Computed values

tetragonal Mg₄AuBi (space group P4/mmm) by r2SCAN → plasma frequency ω_p 4.64 eV, Fermi velocity v_F (rms) 8.00 ×10⁵ m/s, ρ_0λ product 19.2 ×10⁻¹⁶ Ω m², minimum plasma frequency 4.57 eV, Drude plasma energy (maximum over directions) 4.67 eV, ρλ product along the best axis 18.5 ×10⁻¹⁶ Ω m²
monoclinic Pd₈AuTe₂ (space group C2/m) by r2SCAN → plasma frequency ω_p 3.79 eV, Fermi velocity v_F (rms) 4.47 ×10⁵ m/s, ρ_0λ product 16.4 ×10⁻¹⁶ Ω m², minimum plasma frequency 3.35 eV, Drude plasma energy (maximum over directions) 4.00 eV, ρλ product along the best axis 14.5 ×10⁻¹⁶ Ω m²
Sc2FeIrGa4 (space group Amm2) by r2SCAN → plasma frequency ω_p 2.98 eV, Fermi velocity v_F (rms) 3.26 ×10⁵ m/s, ρ_0λ product 19.8 ×10⁻¹⁶ Ω m², minimum plasma frequency 1.73 eV, Drude plasma energy (maximum over directions) 3.67 eV, ρλ product along the best axis 13.1 ×10⁻¹⁶ Ω m²
rhombohedral Eu₆ReO₁₂ (space group R3̄) by r2SCAN → plasma frequency ω_p 0.35 eV, Fermi velocity v_F (rms) 0.30 ×10⁵ m/s, ρ_0λ product 125 ×10⁻¹⁶ Ω m², minimum plasma frequency 0.20 eV, Drude plasma energy (maximum over directions) 0.41 eV, ρλ product along the best axis 94.9 ×10⁻¹⁶ Ω m²
Ca6PtBi2 (space group P-62m) by r2SCAN+rVV10 → plasma frequency ω_p 1.49 eV, Fermi velocity v_F (rms) 2.39 ×10⁵ m/s, ρ_0λ product 62.9 ×10⁻¹⁶ Ω m², minimum plasma frequency 0.93 eV, Drude plasma energy (maximum over directions) 2.22 eV, ρλ product along the best axis 33.1 ×10⁻¹⁶ Ω m²
monoclinic PdTe₂Se₂ (space group C2/m) by r2SCAN+rVV10 → plasma frequency ω_p 3.07 eV, Fermi velocity v_F (rms) 5.18 ×10⁵ m/s, ρ_0λ product 28.8 ×10⁻¹⁶ Ω m², minimum plasma frequency 2.60 eV, Drude plasma energy (maximum over directions) 3.49 eV, ρλ product along the best axis 21.7 ×10⁻¹⁶ Ω m²
monoclinic Ti₃Nb₂Co₂ (space group C2/m) by r2SCAN → plasma frequency ω_p 2.96 eV, Fermi velocity v_F (rms) 2.96 ×10⁵ m/s, ρ_0λ product 17.7 ×10⁻¹⁶ Ω m², minimum plasma frequency 2.12 eV, Drude plasma energy (maximum over directions) 3.45 eV, ρλ product along the best axis 13.9 ×10⁻¹⁶ Ω m²
tetragonal Cr₄N (space group I4₁md) by r2SCAN → plasma frequency ω_p 2.58 eV, Fermi velocity v_F (rms) 2.68 ×10⁵ m/s, ρ_0λ product 21.7 ×10⁻¹⁶ Ω m², minimum plasma frequency 1.70 eV, Drude plasma energy (maximum over directions) 2.92 eV, ρλ product along the best axis 17.7 ×10⁻¹⁶ Ω m²
orthorhombic NbWPd₆ (space group Pmm2) by r2SCAN → plasma frequency ω_p 3.68 eV, Fermi velocity v_F (rms) 3.66 ×10⁵ m/s, ρ_0λ product 14.9 ×10⁻¹⁶ Ω m², minimum plasma frequency 2.77 eV, Drude plasma energy (maximum over directions) 4.86 eV, ρλ product along the best axis 8.44 ×10⁻¹⁶ Ω m²
ε-ZrH₂ (space group I4/mmm) by r2SCAN → plasma frequency ω_p 3.79 eV, Fermi velocity v_F (rms) 5.35 ×10⁵ m/s, ρ_0λ product 19.3 ×10⁻¹⁶ Ω m², minimum plasma frequency 3.76 eV, Drude plasma energy (maximum over directions) 3.85 eV, ρλ product along the best axis 18.4 ×10⁻¹⁶ Ω m²
MnRu4Al5 (space group P4/mmm) by r2SCAN → plasma frequency ω_p 4.85 eV, Fermi velocity v_F (rms) 4.48 ×10⁵ m/s, ρ_0λ product 10.9 ×10⁻¹⁶ Ω m², minimum plasma frequency 3.34 eV, Drude plasma energy (maximum over directions) 5.45 eV, ρλ product along the best axis 8.64 ×10⁻¹⁶ Ω m²
LaYRh4 (space group F-43m) by r2SCAN → plasma frequency ω_p 3.41 eV, Fermi velocity v_F (rms) 4.18 ×10⁵ m/s, ρ_0λ product 18.2 ×10⁻¹⁶ Ω m²
monoclinic Ta₂RhS₆ (space group C2/m) by r2SCAN+rVV10 → plasma frequency ω_p 2.43 eV, Fermi velocity v_F (rms) 4.52 ×10⁵ m/s, ρ_0λ product 38.5 ×10⁻¹⁶ Ω m², minimum plasma frequency 0.32 eV, Drude plasma energy (maximum over directions) 4.04 eV, ρλ product along the best axis 14.4 ×10⁻¹⁶ Ω m²
trigonal Ba₂PdBi₆ (space group P3̄m1) by r2SCAN+rVV10 → plasma frequency ω_p 3.65 eV, Fermi velocity v_F (rms) 4.47 ×10⁵ m/s, ρ_0λ product 19.0 ×10⁻¹⁶ Ω m², minimum plasma frequency 2.96 eV, Drude plasma energy (maximum over directions) 3.95 eV, ρλ product along the best axis 16.2 ×10⁻¹⁶ Ω m²
monoclinic Ag₂ZnIn₂ (space group C2/c) by r2SCAN → plasma frequency ω_p 7.02 eV, Fermi velocity v_F (rms) 11.1 ×10⁵ m/s, ρ_0λ product 11.7 ×10⁻¹⁶ Ω m², minimum plasma frequency 6.66 eV, Drude plasma energy (maximum over directions) 7.70 eV, ρλ product along the best axis 9.88 ×10⁻¹⁶ Ω m²
SmMn2Si2 (space group I4/mmm) by r2SCAN → plasma frequency ω_p 2.45 eV, Fermi velocity v_F (rms) 2.43 ×10⁵ m/s, ρ_0λ product 20.5 ×10⁻¹⁶ Ω m², minimum plasma frequency 2.18 eV, Drude plasma energy (maximum over directions) 2.91 eV, ρλ product along the best axis 14.9 ×10⁻¹⁶ Ω m²